At the DFT (r2SCAN) level, Au5Ga (space group Cmmm) shows a ρλ along the worst axis of 13.5 ×10⁻¹⁶ Ω m².